Calculated properties

Task: estimate the ensemble Monte Carlo (on r2SCAN's valleys corrected by HSE06) result for Ga$_{2}$TeSe in P-6m2, No. 187.
Answer: electron velocity roll-off from the peak field E$_{p}$ to 2E_p 22 %, electron peak velocity v$_{peak}$ 1.03 10⁷ cm/s, field required for 90% of maximum electron velocity 13 kV/cm, electron drift mobility in the field direction from Monte Carlo simulation 1100 cm²/Vs, electron peak-velocity field 18 kV/cm and mean electron energy ⟨E⟩ (F = 20 kV/cm) 0.157 eV

Task: estimate the ensemble Monte Carlo (on r2SCAN's valleys corrected by HSE06) result for Zn$_{2}$MgP$_{2}$ in P-3m1, No. 164 (remark: with couplings borrowed from higher states).
Answer: electron velocity roll-off from the peak field E$_{p}$ to 2E_p 26 %, electron peak velocity v$_{peak}$ 1.34 10⁷ cm/s, field required for 90% of maximum electron velocity 68 kV/cm, electron drift mobility in the field direction from Monte Carlo simulation 300 cm²/Vs, electron peak-velocity field 98 kV/cm and mean electron energy ⟨E⟩ (F = 100 kV/cm) 0.264 eV